{"compound": "Fe3Si", "space_group": "No. 225", "method": "MN15-L", "density of states within about 0.2 eV of the Fermi energy [states/eV per atom]": 0.680, "mean Fermi speed [10⁵ m/s]": 4.377, "spin polarization P close to the Fermi level [%]": -54.00, "largest local spin magnetic moment μ_spin [Bohr magnetons]": 2.713, "experimental value": "ordered moment 2.2 μB (DO3, for Fe, Fe [B] site, 8 Fe neighbours)"}
{"compound": "HfTiCu", "space_group": "No. 107", "method": "r²SCAN", "density of states within about 0.2 eV of the Fermi energy [states/eV per atom]": 0.514, "mean Fermi speed [10⁵ m/s]": 3.470}
{"compound": "LiMgPtAs", "space_group": "No. 216", "method": "TM", "density of states within about 0.2 eV of the Fermi energy [states/eV per atom]": 0.137}
{"compound": "VBSbO", "space_group": "P4/nmm", "method": "PBEsol", "density of states within about 0.2 eV of the Fermi energy [states/eV per atom]": 0.574, "spin polarization P close to the Fermi level [%]": 48.77, "largest local spin magnetic moment μ_spin [Bohr magnetons]": 2.168}